r2SCAN+rVV10 predicts that C6H4CdN4S2 (space group P21/m) has a layer spacing in the crystal of 6.67 Å and a shortest contact between layers of 2.68 Å.
r2SCAN+rVV10 gives C4H5DyN2O7S (space group P21/c) a layer spacing in the crystal of 10.53 Å and a shortest contact between layers of 2.19 Å.